Simulation summary

Ba₃SnP₃ (P2₁/c), substitutional Se impurity at the P site, 4e (0.26, 0.7, 0.87) by r2SCAN+rVV10 with HSE06 band edges → transition level ε(+/-) measured from the VBM 0.95 eV, transition level ε(+/-) measured down from the CBM 0.42 eV
Zn₅Te₄S (Imm2), S vacancy by r2SCAN+rVV10 with HSE06 band edges → transition level ε(2+/0) measured from the VBM 0.57 eV, transition level ε(2+/0) measured down from the CBM 1.40 eV
ZnSn₂O₅ (Cmcm), interstitial H by r2SCAN with HSE06 band edges → transition level ε(+/0) measured from the VBM 2.72 eV, transition level ε(+/0) measured down from the CBM 0.02 eV
Sr₃Ge₂B₆O₁₆ (P1̄), B on the Ge site by r2SCAN with HSE06 band edges (remark: further charges may be stable) → transition level ε(0/-) measured from the VBM 2.01 eV, transition level ε(0/-) measured down from the CBM 4.60 eV
CaAlSiO4F (C2/c), Al vacancy by DD-RSH-CAM (remark: further charges may be stable) → transition level ε(+/0) measured from the VBM 2.17 eV, transition level ε(+/0) measured down from the CBM 7.45 eV, transition level ε(2-/3-) measured from the VBM 4.13 eV, transition level ε(2-/3-) measured down from the CBM 5.49 eV
AcCl3 (P63/m), Se on Cl's site by r2SCAN+rVV10 with HSE06 band edges (remark: further charges may be stable) → transition level ε(0/-) measured from the VBM 2.76 eV, transition level ε(0/-) measured down from the CBM 3.61 eV
Ca₆Bi₂AsP (P2₁/c), Bi vacancy by r2SCAN+rVV10 with HSE06 band edges → transition level ε(3+/2+) measured from the VBM 0.34 eV, transition level ε(3+/2+) measured down from the CBM 1.03 eV, transition level ε(2+/+) measured from the VBM 0.71 eV, transition level ε(2+/+) measured down from the CBM 0.66 eV, transition level ε(+/0) measured from the VBM 1.31 eV, transition level ε(+/0) measured down from the CBM 0.05 eV
scheelite YNbO₄, interstitial H by DD-RSH-CAM → transition level ε(+/0) measured from the VBM 4.81 eV, transition level ε(+/0) measured down from the CBM 1.82 eV, transition level ε(0/-) measured from the VBM 5.10 eV, transition level ε(0/-) measured down from the CBM 1.53 eV